* InAs3O9 [Cc, #9]: derived from HSE06, and from the study of self-trapping (r2SCAN, with the carrier's self-interaction removed), with any spin-orbit correction theoretical band gap (including any spin-orbit correction) minus the self-trapped hole level depth 2.33 eV